Computed values

Task: estimate the r2SCAN result for Ca3Zn2Ga9 [No. 71].
Answer: zz component of the Zn electric-field-gradient tensor in its principal axis system 1.33 ×10²¹ V/m², Zn quadrupolar asymmetry parameter ηQ 0.24, unsigned quadrupole coupling constant (QCC) of Zn 3.92 MHz and highest NQR transition frequency for Zn 1.16 MHz

Q: What does r2SCAN+rVV10 give for CdSnAsP [No. 9] (temp. 600 K)?
A: The ω at 50% κph accumulation (100 nm grains) is 41 cm-1 and the ω at 90% κph accumulation (100 nm grains) is 107 cm-1.

Task: estimate the AM05 result for the neutral point defect Si_i in ordered Ge0.875Si0.125 [No. 115] (32-atom supercell, Si-rich conditions) (remark: doubtful).
Answer: ΔEf 3.27 eV

Q: What does r2SCAN give for Sc2NbRu3 [No. 65]?
A: The zz component of the Sc electric-field-gradient tensor in its principal axis system is -0.39 ×10²¹ V/m², the Sc quadrupolar asymmetry parameter ηQ is 0.01, the unsigned quadrupole coupling constant (QCC) of Sc is 2.09 MHz, the highest NQR transition frequency for Sc is 0.448 MHz, the zz component of the Nb electric-field-gradient tensor in its principal axis system is 2.46 ×10²¹ V/m² and the Nb quadrupolar asymmetry parameter ηQ is 0.29.

Q: What does r2SCAN+rVV10 with HSE06 band edges give for P4/n SrBr2(001) with a P-4m2 Ga2AsP(100) [zincblende (110)] overlayer?
A: The valence band offset ΔEv (positive if lower in SrBr2) is 1.83 eV and the conduction band offset ΔEc (positive if lower in SrBr2) is -1.92 eV.

Q: What does r2SCAN give for ZrV4Mo [No. 216] (remark: metallic, and in good metals electrons carry most of the heat)?
A: The PBEsol Wiedemann-Franz electronic thermal conductivity κel at room temperature is 6.7 W/m·K, the ratio of bulk to shear moduli (K/G) is 7.70, the speed of sound (longitudinal) is 5.49 km s⁻¹, the shear wave velocity is 1.83 km s⁻¹, the average sound speed v_avg is 2.08 km s⁻¹, the Debye temperature is 250 K and the minimal lattice thermal conductivity (k_min) is 0.83 W/m·K.

Q: What does HSE06+D3 give for Rb2SnO2 [No. 19]?
A: The net magnetic moment μ is 0.00 Bohr magnetons per atom.

Task: estimate the r2SCAN+rVV10 result for a-(ZrO2)0.65(TiO2)0.35 (remark: a learned potential made the glass).
Answer: vibrational specific heat (harmonic, T = 500 K) 0.615 J/(g K) and vibrational specific heat (harmonic, T = 600 K) 0.636 J/(g K)

Q: What does r2SCAN+U give for MnSbF4 [No. 141]?
A: The electron band mass is 1.10 m_0.

Task: estimate the r2SCAN result for B on Si's site next to P on Si's site in HfSiO4 [I41/amd] (remark: some electrons of B_Si–P_Si(-4) may be the host's own; B_Si–P_Si(-4) may not be converged).
Answer: metastable transition level ε(-3/-4) measured from the VBM 5.13 eV

Q: What does r2SCAN give for Cr substituting for Ir in Ca4IrO6 [R-3c] (1 in 4)?
A: The unit cell dimension a is 9.305 Å, the c-axis lattice parameter is 11.13 Å, the average distance from the dopant site to its 6 nearest neighbors is 1.999 Å and the per-atom volume change ΔV/V0 is -0.436 %.

Task: estimate the r2SCAN result for Sc5Co2 [No. 15].
Answer: Sc 3d partial density of states at the Fermi level per eV per Sc atom 1.09 and Co 3d partial density of states at the Fermi level per eV per Co atom 0.41

Task: estimate the r2SCAN result for La2Pd3InAl4 [P-4m2].
Answer: zz component of the La electric-field-gradient tensor in its principal axis system 6.74 ×10²¹ V/m², La quadrupolar asymmetry parameter ηQ 0.36, unsigned quadrupole coupling constant (QCC) of La 33.6 MHz, highest NQR transition frequency for La 7.10 MHz, zz component of the In electric-field-gradient tensor in its principal axis system -10.3 ×10²¹ V/m² and In quadrupolar asymmetry parameter ηQ 0.00

Q: What does r2SCAN+U+rVV10 give for VF4 [No. 14]?
A: The zz component of the V electric-field-gradient tensor in its principal axis system is -3.92 ×10²¹ V/m², the V quadrupolar asymmetry parameter ηQ is 0.05, the unsigned quadrupole coupling constant (QCC) of V is 4.93 MHz and the highest NQR transition frequency for V is 1.06 MHz.

Q: What does r2SCAN+U give for LaCu3Co4O12 [No. 204]?
A: The average QTAIM charge of La is 2.15 e, the average QTAIM charge of Cu is 1.32 e, the average QTAIM charge of Co is 1.57 e and the average QTAIM charge of O is -1.03 e.

Task: estimate the r2SCAN result for Hf2ZrIr [No. 63].
Answer: density of electronic states at εF 1.23 per eV per atom

Task: estimate the r2SCAN result for BaNi4P2 [No. 166].
Answer: ωp 4.13 eV, Fermi velocity vF (rms) 3.31 ×10⁵ m/s, product of electrical resistivity ρ and carrier mean free path λ 11.0 ×10⁻¹⁶ Ω m², lowest plasma frequency ωp 2.72 eV, maximum plasma frequency 4.68 eV and ρ0λ along the best axis 9.17 ×10⁻¹⁶ Ω m²

Task: estimate the r2SCAN result for ordered HgCuAs0.75P0.25 [No. 107].
Answer: min. optical phonon freq. at Γ (imag. as negative) -37.67 cm-1

Task: estimate the r2SCAN+rVV10 result for a-Si0.86B0.07Zr0.07O0.373N1.061 (remark: a learned potential made the glass).
Answer: mass per unit volume 3.088 g/cm³, Young's modulus 193.488 GPa, average cation coordination number 4.073, average bond distance 1.750 Å and formation energy E_f -1.508 eV/atom

Q: What does r2SCAN give for ordered In0.25Ga0.25Al0.5P [No. 160]?
A: The atomic volume is 21.7 A^3/atom.

Q: What does PBEsol give for MoNi [P4/nmm] (on the lattice of TaNi) (remark: without LO-TO splitting)?
A: The highest phonon wavenumber at q = 0 (without LO–TO splitting) is 182 cm-1.

Task: estimate the r2SCAN result for Eu2ZnGa [No. 225].
Answer: density of electronic states at εF 0.73 per eV per atom

Q: What does r2SCAN with spin–orbit coupling give for holes in Sr3LaTa3O12 [R3m]?
A: The maximum power factor per unit relaxation time (PF/τ) at room temperature is 15 ×10¹⁰ W/(m K² s), the maximum power factor per unit relaxation time (PF/τ) at 600 K is 27 ×10¹⁰ W/(m K² s) and the maximum power factor per unit relaxation time (PF/τ) at 900 K is 32 ×10¹⁰ W/(m K² s).

Q: What does r2SCAN+rVV10 give for a (0 1 0)-oriented AuTaTe5 surface [No. 63] (outermost layer Te, subsurface 4 Te)?
A: The cleavage energy is 20.4 meV/Å² and the half the trace of the surface stress tensor (tensile positive) is 0.0 N/m.

Task: estimate the r2SCAN result for VCoRu2 [No. 123].
Answer: bulk resistivity times mean free path along the axis where the product is largest 7.72 ×10⁻¹⁶ Ω m²

Q: What does r2SCAN give for ScZrRuIr [F-43m] (remark: metallic, and in good metals electrons carry most of the heat)?
A: The κel at room temperature from the Wiedemann–Franz relation is 49 W/m·K, the ratio of bulk to shear moduli (K/G) is 2.13, the speed of sound (longitudinal) is 5.38 km s⁻¹, the shear wave velocity is 2.89 km s⁻¹, the average sound speed v_avg is 3.23 km s⁻¹, the Debye temperature is 374 K and the minimal lattice thermal conductivity (k_min) is 0.94 W/m·K.

Q: What does r2SCAN shifted to the HSE06 gap give for clinopyroxene ZnSiO3 [No. 15]?
A: The RI at 589 nm (vibration direction 4° from a) is 1.69, the real part of the refractive index for E ∥ b at 589 nm is 1.70 and the n(589 nm) nearly ⊥ ab is 1.73.
Experiment gives ZnSiO3 (amorphous) a refractive index of 1.65 (at 589 nm).

Q: What does r2SCAN give for AgInSiS4 [No. 82]?
A: The elastic constant C16 is -0.4 GPa.

Task: estimate the HSE06 result for YTiSi [No. 129].
Answer: calculated bandgap energy 0.00 eV

Task: estimate the r2SCAN result for La3SbO7 [No. 63].
Answer: electronic band gap at the r2SCAN level without SOC 3.59 eV

Task: estimate the r2SCAN result for Fe2CoNi [No. 47].
Answer: crystal density 8.31 g/cm³, signed distance to the hull of all other phases (positive above) 73 meV per atom, cohesion energy 4.77 eV/atom and density of states at the Fermi energy 0.84 per eV per atom

Q: What does PET-OMat-S (machine-learned potential) give for Cs2SnCd2Te4 [No. 12]?
A: The formation energy is -0.68 eV/atom.